crystal	space group	system	functional	remark	result
junction between Zn0.75Mg0.25S and ZnS, pseudomorphic on ZnS(001)	-	-	HSE06 with spin–orbit coupling	-	electron barrier from the first layer into the second 0.002 eV; hole barrier from the first layer into the second -0.199 eV; calculated first layer's gap 3.586 eV; calculated second layer's gap 3.388 eV
Nb3CrMn2	P4/mmm	-	r²SCAN	-	unscreened plasma energy of free electrons 5.33 eV; least unscreened plasma energy over polarisations 5.00 eV; lowest plasmon 11.07 eV; sunlight absorbed by an opaque piece 40 %; daylight through a 10 nm film 11 %; width of hyperbolic range 0.00 eV
junction between SrZr0.5Sn0.5O3 and PbSnO3, pseudomorphic on PbSnO3(001)	-	-	a dielectric-dependent hybrid with spin–orbit coupling	this method failed a lab check: barrier for electrons	electron barrier from the first layer into the second -2.508 eV
K2SeO4	Pnma	-	r²SCAN	elastically unstable	elastic constant (C44) -2.4 GPa; elastic constant (C55) 17.4 GPa; elastic constant (C66) 15.2 GPa
Sc2Pt2Zn15	R-3m	-	r²SCAN	-	nearest neighbours (Zn–Zn) 2.50 Å; nearest neighbours (Pt–Zn) 2.62 Å; nearest neighbours (Sc–Pt) 2.80 Å
Sn2ClF3	P2_13	-	HSE	-	electronic permittivity 3.63; refractive index 1.91; birefringence 0.000; reflectance below the gap 0.097; electronic polarisability 13.4 Å³ per formula unit
VNi7	Fm-3m	neutral vacant nickel site (next to 12 Ni), 32-site supercell	PBEsol+DMFT	-	largest lasting moment of a d shell in the paramagnet 0.405 μB; largest instantaneous moment of a d shell 1.953 μB
D023 HfAl3	-	-	r²SCAN	-	mean Bader basin volume (Hf) 17.0 Å³; mean Bader basin volume (Al) 16.8 Å³
Cs2GeOS2	C2/m	-	r2SCAN+rVV10 shifted to the HSE06 gap	-	refractive index at 589 nm (along b) 1.79; refractive index at 589 nm (at 57° from c) 1.88; refractive index at 589 nm (at 17° from a) 2.00
Tl2Pb2O3	C2/c	-	r²SCAN	-	electrons per atom (filled shells, Pb 6p) 1.2; band centre from the valence band top (filled shells, Pb 6p) -2.61 eV; electrons per atom (filled shells, O 2p) 4.9; band centre from the valence band top (filled shells, O 2p) -2.28 eV
LiSrCeCl6	P-31c	-	r2SCAN+U	-	nearest neighbours (Li–Cl) 2.61 Å; nearest neighbours (Ce–Cl) 2.77 Å; nearest neighbours (Sr–Cl) 2.92 Å
Sc2Rh4InGa	P4/mmm	-	r²SCAN	-	wavelength (dip in reflectance) 520 nm; reflectance (dip in reflectance) 36 %
Mn2Si(P2O7)2	C2/c	-	r2SCAN+U	-	mean on site force constant (Mn) 139 N/m; mean on site force constant (Si) 782 N/m; mean on site force constant (P) 1039 N/m; mean on site force constant (O) 396 N/m
MnGaNO	Pca2_1	cell parameters taken from ZnGaNO	r²SCAN	-	onset of strong absorption (10 per μm) 3.999 eV; refractive index at 589 nm 2.246; refractive index at 193 nm 2.393; extinction coefficient at 193 nm 0.974
Zr3InB	Pm-3m	-	LDA	-	lowest optical phonon at the zone centre (negative if imaginary) 123.3 cm⁻¹
Rb7K5O6	Amm2	-	r2SCAN+rVV10	-	electron mass (along b) 0.38 m_e; electron mass (along c) 0.43 m_e; electron mass (along a) 0.45 m_e